With r²SCAN with HSE06 band edges, we obtain for a Cl substitutional on O in ZrP$_2$O$_7$ [Pnnm, no. 58] (site 8h at 0.2 0.93 0.27) (remark: The perfect crystal gains by a distortion that a defect or a carrier set off in another calculation, so it is probably unstable at 0 K, and these numbers are for the undistorted form) a trap level E$_t$ − E$_v$ (1+/1-) of 4.02 eV and a trap depth E$_c$ − E$_t$ (1+/1-) of 2.05 eV.
Calculations on interstitial S in CaGa2S4 [Fddd] with HSE06 hybrid DFT yield a trap level E$_t$ − E$_v$ (2+/0) of 0.83 eV, a trap depth E$_c$ − E$_t$ (2+/0) of 3.12 eV, a trap level E$_t$ − E$_v$ (0/2-) of 2.41 eV and a trap depth E$_c$ − E$_t$ (0/2-) of 1.54 eV.
With r²SCAN with HSE06 band edges, we obtain for the Cu self-interstitial in chalcopyrite CuAlSe$_2$ a trap level E$_t$ − E$_v$ (1+/0) of 1.96 eV, a trap depth E$_c$ − E$_t$ (1+/0) of 0.32 eV, a trap level E$_t$ − E$_v$ (0/1-) of 1.98 eV and a trap depth E$_c$ − E$_t$ (0/1-) of 0.30 eV.
With r²SCAN with HSE06 band edges, we obtain for a Be substitutional on B in Tm$_4$O$_4$(BO$_3$)Cl [P2$_1$/c, no. 14] (remark: 4f levels left out) a trap level E$_t$ − E$_v$ (1+/0) of 0.65 eV, a trap depth E$_c$ − E$_t$ (1+/0) of 5.88 eV, a trap level E$_t$ − E$_v$ (0/1-) of 1.15 eV and a trap depth E$_c$ − E$_t$ (0/1-) of 5.38 eV.